1. TiMo$_4$Cr (C2/m): DFT (r2SCAN) cell volume per atom 15 Å^3/atom
2. ordered Hf$_{0.5}$Zr$_{0.5}$O$_2$ (Pc), W-Mg pair (W$_\text{Hf}$–Mg$_\text{Hf}$), chemically ordered alloy: hybrid DFT (HSE06) (remark: some electrons of Mg_Hf–W_Hf(-5) may be the host's own; Mg_Hf–W_Hf(-5) may not be converged) total magnetic moment in charge state -5 1 μ_B
3. LiMgSc$_5$V$_2$N$_8$ (P3m1), double counting: fixed, bands: r2scan, kelvin: 600: r²SCAN+DMFT at 600 K with a fixed double counting, paramagnetic highest DMFT-calculated instantaneous local moment along the quantization axis 1.96 μ_B
4. TiVCoAl (F$\bar{4}$3m): DFT (r2SCAN) valence-band effective DOS at room temperature 2.8e+19 cm^-3, spacing between the uppermost valence band and the next one of like spin 0.00 eV, energy spacing ΔE between the α- and β-spin valence-band tops 0.39 eV
5. Ti3NiIr2ZnAl2 (Amm2): DFT (r2SCAN) compression modulus 181 GPa
6. W$_6$PCl$_{17}$ (C2): r²SCAN+U+rVV10 rigidity modulus 9.9 GPa, Young modulus 24.8 GPa, Poisson coefficient 0.25, crystal density 5.10 g/cm³, hydrostatic bulk modulus 16.5 GPa, A^U 0.52
7. TiGeSi (Cmcm): DFT (r2SCAN) average self-force constant of Ti 190 N/m, average self-force constant of Ge 155 N/m, average self-force constant of Si 142 N/m
8. ordered NbGa$_{1.5}$Al$_{1.5}$ (P$\bar{4}$m2): DFT (r2SCAN) average Bader volume per Nb atom 18.5 Å3, average Bader volume per Ga atom 17.4 Å3, average Bader volume per Al atom 11.9 Å3
9. CaYMg$_{14}$ (P$\bar{6}$m2): DFT (r2SCAN) optical reflectivity R at 450 nm 78 %, optical reflectivity R at 550 nm 83 %, optical reflectivity R at 633 nm 85 %, optical reflectivity R at 650 nm 85 %
10. ZnCoI$_4$ (I4$_1$/a): r²SCAN+U+rVV10 cell volume per atom 36 Å^3/atom
11. Sn4AsTe2S (P2/m): r²SCAN+rVV10 interband contribution to ε$_2$ at 3 eV 17, interband contribution to ε$_2$ at 5 eV 3.7
12. Ba4Cu2Sb3P (Cm): hybrid DFT (HSE06) cell volume per atom 33 Å^3/atom
13. WRh$_5$ (Amm2): DFT (r2SCAN) worst-axis ρ$_{0λ}$ 18.8 ×10⁻¹⁶ Ω m²
14. RbCmS$_2$ (P6$_3$/mmc): r²SCAN+rVV10 total magnetization 0.00 μB per formula unit
15. Ca$_{24}$Co$_5$RhO$_{36}$ (P$\bar{3}$): r²SCAN+U E$_f$ -2.7 eV/atom
16. V$_3$Nb$_3$Ge$_2$Si (P$\bar{6}$2m), ferromagnetic configuration: OFR2 calculated E$_{gap}$ 0.0 eV
17. Sc$_2$Co$_3$Ge$_4$ (Cmce): DFT (r2SCAN) ħω_p 2.22 eV, √⟨v_F²⟩ 2.64 ×10⁵ m/s, bulk resistivity × electron mean free path 30.5 ×10⁻¹⁶ Ω m², minimum unscreened plasma frequency 1.46 eV, ω$_p$,max 2.79 eV, figure of merit ρλ along the optimal transport axis 23.4 ×10⁻¹⁶ Ω m²
18. BaCuAs (P63/mmc): r²SCAN+rVV10 real part of the dielectric function at 633 nm 14, imaginary part of the dielectric constant at a wavelength of 633 nm 15
19. Ni$_6$InAs (P4/mmm): DFT (r2SCAN) nickel 3d occupation number per atom 8.9, barycentre of the filled part of the Ni 3d band referenced to the Fermi energy -1.82 eV, indium 5s occupation number per atom 1.3, barycentre of the filled part of the In 5s band referenced to the Fermi energy -6.77 eV, indium 5p occupation number per atom 2.4, barycentre of the filled part of the In 5p band referenced to the Fermi energy -4.12 eV
20. TiNi$_2$Si$_2$ (I4/mmm), Al-on-Si substitution, 5.56% Al-doped: HSE12 density of states within about 0.4 eV of the Fermi energy 0.437 states/eV per atom
21. Cs$_3$MnBr$_5$ (I4/mcm): r²SCAN+U+rVV10 average self-force constant of Cs 26 N/m, average self-force constant of Mn 120 N/m, average self-force constant of Br 45 N/m
22. As–Sb–Se–S glass (38 at.% As, 9 at.% Sb, 45.6 at.% Se and 7.4 at.% S): r²SCAN+D3 (remark: a learned potential made the glass) ΔE$_{form}$ -0.052 eV/atom
23. CoCrN$_2$ (R3m): DFT (r2SCAN) rigidity modulus 49.8 GPa, Young modulus 137 GPa, Poisson coefficient 0.38, crystal density 5.61 g/cm³, hydrostatic bulk modulus 189 GPa, A^U 2.3
24. Dy2ZnS4 (Pnma): DFT (r2SCAN) electron density-of-states effective mass 0.95 m_0, effective conduction band density of states (300 K) 2.3e+19 cm^-3, energy difference between the first and second conduction bands 0.00 eV, valence-band hole effective mass 0.85 m_0, DOS effective mass m*$_{DOS}$ (holes) 0.94 m_0, valence-band effective DOS at room temperature 2.3e+19 cm^-3
25. ScTiV2O6 (R3): r²SCAN+U single-crystal elastic constant C11 316 GPa, single-crystal elastic constant C12 156 GPa, single-crystal elastic constant C13 144 GPa, single-crystal elastic constant C33 300 GPa, single-crystal elastic constant C44 77.8 GPa, single-crystal elastic constant C14 -2.5 GPa
26. Rh$_3$Te$_8$ (R$\bar{3}$): PBEsol with spin–orbit coupling resistivity ρ at 300 K 68 μΩ·cm
27. Li$_3$Pd$_2$Ga$_3$ (R3m): DFT (r2SCAN) Fermi-level DOS projected onto Pd 4d orbitals (per eV per Pd atom) 0.21, Fermi-level DOS projected onto Ga 4s orbitals (per eV per Ga atom) 0.064, Fermi-level DOS projected onto Ga 4p orbitals (per eV per Ga atom) 0.49
28. La$_6$PtIn$_3$ (Pnnm): DFT (r2SCAN) ħω_p 1.79 eV, √⟨v_F²⟩ 2.06 ×10⁵ m/s, bulk resistivity × electron mean free path 34.2 ×10⁻¹⁶ Ω m², minimum unscreened plasma frequency 1.64 eV, ω$_p$,max 1.91 eV, figure of merit ρλ along the optimal transport axis 31.0 ×10⁻¹⁶ Ω m²
29. Sr$_3$CaMn$_2$O$_5$S$_2$ (I$\bar{4}$m2): DFT (r2SCAN) hull distance 92 meV/atom, cohesive energy of the solid 5.12 eV/atom, crystal density 4.30 g/cm³
30. Li$_3$Ga$_3$Ge (P$\bar{4}$m2): G0W0 from r²SCAN inelastic lifetime τ of 2 eV electrons in the G0W0 approximation 12.5 fs, G0W0 electron inelastic mean free path at 2 eV 9.3 nm, G0W0 electron inelastic mean free path at 5 eV 2.5 nm, G0W0 hole lifetime at 2 eV 19.0 fs, hot-hole inelastic mean free path λ$_h$ at 2 eV from one-shot GW 13.6 nm
31. LaAgAl (Pnma): DFT (r2SCAN) shortest Ag–Al distance 2.69 Å, shortest La–Ag distance 3.18 Å
32. NaCrHfO$_4$ (Imma): r²SCAN+U magnitude of the Cr quadrupole coupling constant 6.01 MHz, highest zero-field quadrupole resonance frequency of the Cr nuclei 3.15 MHz, electric field gradient V$_{zz}$ at Hf -35.0 ×10²¹ V/m², EFG asymmetry parameter η at the Hf site 0.13, magnitude of the Hf quadrupole coupling constant 2848 MHz, highest zero-field quadrupole resonance frequency of the Hf nuclei 609 MHz